MgReN3 (C2/c, no. 15) / r2SCAN meta-GGA / cell volume (40 atoms): 536.4 Å³
Y6Rh2Al5InGe4 (Amm2, no. 38) / DFT (PBEsol) / conventional cell volume: 703.4 Å³ / number of formula units Z: 2